Computed values

We ran r2SCAN on Sr2PtZn3 (Fmmm) and found that its mean energy for a set of vacant lattice sites is 0.98 eV. When CuSb (Pmma) is calculated with r²SCAN+rVV10, the mean energy for a set of vacant lattice sites is 0.61 eV. We ran r2SCAN on Nb6InAl (Pm-3) and found that its mean energy for a set of vacant lattice sites is 2.11 eV. We ran r2SCAN on Mn6AlGe (P4/mmm) and found that its mean energy for a set of vacant lattice sites is 1.30 eV. We ran r2SCAN on Zr3Be4Si2 (P-3m1) and found that its mean energy for a set of vacant lattice sites is 2.40 eV. We ran r2SCAN on FeB-type YCu and found that its mean energy for a set of vacant lattice sites is 1.60 eV.